Crystal; Symmetry; Method; Result
BeMoO4; I-4; r2SCAN+U; cell volume (Z = 2) 228.1 Å³
trigonal Mg₂STe; No. 156; SCAN; "cell volume 110.4 Å³; number of atoms in the cell 4; volume per atom 27.59 Å³"
hexagonal Y₃Ni₁₃B₂ (yttrium nickel boride); No. 191; PET-OMat-S (machine-learned potential); cell volume (Z = 1) 229.3 Å³
monoclinic Sr₆Bi₃IBr₂; No. 12; DFT-HSE06; cell volume (Z = 2) 947.2 Å³
rhombohedral VB₃ (vanadium boride); No. 166; DFT-r2SCAN; "cell volume (hexagonal axes) 202.0 Å³; number of atoms in the cell 24"
tetragonal MgSnBi₂ intermetallic; No. 123; DFT-PBEsol; "cell volume 109.4 Å³; number of formula units Z 1; volume per atom 27.34 Å³"
trigonal InGaS₂ (indium gallium sulfide); No. 156; PBE+D3(BJ); "cell volume (16 atoms) 381.8 Å³; volume per atom 23.86 Å³"
monoclinic Mg₂Zn₄SSe₅; No. 8; DFT-r2SCAN; "cell volume 558.4 Å³; number of atoms in the cell 24"
cubic sodium iodide; No. 225; PBE+D3; cell volume (Z = 4) 261.7 Å³
trigonal Sc₃Rh₂ intermetallic; No. 164; PET-OMat-S (machine-learned potential); "cell volume (5 atoms) 99.15 Å³; volume per atom 19.83 Å³"
tetragonal Cu₃S₂Se; No. 115; DFT-PBEsol; "cell volume (Z = 2) 214.9 Å³; volume per atom 17.91 Å³"
orthorhombic HfTiV₂O₈ (hafnium titanium vanadium oxide); No. 21; DFT-PBEsol; "cell volume 278.0 Å³; number of formula units Z 2"
triclinic CuAgAs₂O₄; No. 1; DFT-r2SCAN; "cell volume 127.8 Å³; number of formula units Z 1"
tetragonal YNbS₄ (yttrium niobium sulfide); No. 88; MACE-MPA-0+D3(BJ) (machine-learned potential); cell volume (24 atoms) 527.5 Å³
tetragonal Fe₃Al₂Si₃ (iron aluminum silicide); No. 118; DFT-r2SCAN; "cell volume (Z = 4) 388.8 Å³; volume per atom 12.15 Å³"
monoclinic titanium trisulphide; No. 11; PBE+D3(BJ); cell volume (Z = 2) 142.1 Å³
triclinic Ag₄Sn₂Se₃STe₂; No. 1; DFT (LDA); cell volume (12 atoms) 328.0 Å³
trigonal Al₄TeSe₂S; No. 156; rev-vdW-DF2; "cell volume 206.3 Å³; number of formula units Z 1"
Ba2BiTaO6; Pmm2; DFT-r2SCAN; "cell volume 176.7 Å³; number of atoms in the cell 10"
B2 RuAl; Pm-3m; DFT-PBE; "cell volume 27.09 Å³; number of atoms in the cell 2"
rhombohedral BaNiCu₂ intermetallic; No. 166; HISS; "cell volume (hexagonal axes) 253.0 Å³; number of formula units Z 3"
tetragonal Ho₂Pd₂Pb intermetallic; No. 127; DFT-r2SCAN; "cell volume 219.8 Å³; number of atoms in the cell 10"
monoclinic BaSrYTaO₆; No. 4; DFT-r2SCAN; "cell volume 292.2 Å³; number of atoms in the cell 20"
monoclinic Mg₂GeSn₃O₆; No. 8; DFT-r2SCAN; "cell volume 413.3 Å³; number of formula units Z 2; volume per atom 17.22 Å³"
hexagonal SiSn; No. 187; B3PW91; "cell volume 108.6 Å³; number of formula units Z 2"
orthorhombic Li₂SrCdP₂ (lithium strontium cadmium phosphide); No. 26; DFT-PBEsol; cell volume (12 atoms) 236.5 Å³
tetragonal VAu₈ intermetallic; No. 139; DFT-r2SCAN; "cell volume 312.7 Å³; number of formula units Z 2"
tetragonal PbSi₄C₅; No. 82; DFT-PBEsol; "cell volume 231.4 Å³; number of formula units Z 2"
cubic perovskite barium zirconium oxide; -; r2SCAN+rVV10; "cell volume (5 atoms) 73.75 Å³; volume per atom 14.75 Å³"
monoclinic GaBN₂; No. 4; DFT-r2SCAN; "cell volume 793.6 Å³; number of formula units Z 20; volume per atom 9.920 Å³"
orthorhombic SrMgAl intermetallic; No. 44; DFT-r2SCAN; cell volume (Z = 4) 344.6 Å³
orthorhombic Ni₄InSn₇ intermetallic; No. 38; r2SCAN+rVV10; cell volume (24 atoms) 440.7 Å³